Calculated properties

[r²SCAN] Ga2In2Ag4Mg3 (P-3m1, #164): real dielectric function ε_1(633 nm) = -12, imaginary part of the dielectric function at 633 nm = 14
[r2SCAN+U] IrTiF5 (Cmmm, #65): ρ_calc = 4.60 g cm⁻³, energy relative to the most stable decomposition products = 103 meV atom⁻¹, D(E_F) = 0.13 per eV per atom
[r²SCAN] TaMgLaBaO6 (F-43m, #216): conduction-band density-of-states effective mass = 14 m₀, N_c at room temperature = 1.3e+21 per cm³, ΔE to next CB = 0.02 eV, effective mass of a hole (m*_h) = 2.1 m₀, m*_DOS,h = 7.4 m₀, valence-band effective DOS at room temperature = 5e+20 per cm³
[r²SCAN] GaCr (P2_1, #4), on the lattice of CrSn: ⟨d_NN⟩ = 2.709 Å, Ga-site bond length averaged over the 13 nearest neighbours = 3.115 Å
[r²SCAN] W2Ba6ON6 (R-3, #148): bulk/shear modulus ratio = 2.21, v_l = 3.74 km/s, speed of sound (transverse waves) = 1.99 km/s, mean sound velocity v_m = 2.22 km/s, Debye temperature (Θ_D) = 235 K, minimum lattice thermal conductivity = 0.54 W/(m·K)
[PBEsol] IrSrGe2 (R-3m, #166): lowest Γ-point phonon frequency excluding acoustic modes (imaginary reported as negative) = 64.21 1/cm, phonon-limited basal-plane resistivity at room temperature = 51.57 uOhm cm, c-axis electron-phonon resistivity at room temperature = 288.1 uOhm cm, λ = 0.920, electronic MFP λ_e (T = 300 K) = 2.410 nm
[r²SCAN] AgPt4Eu (F-43m, #216): net magnetization = 1.14 μ_B/atom
[r²SCAN] Zn15Au2La2 (R-3m, #166): number of 3d electrons per zinc atom in filled states = 10, mean energy of the filled zinc 3d states measured from the Fermi level = -7.58 eV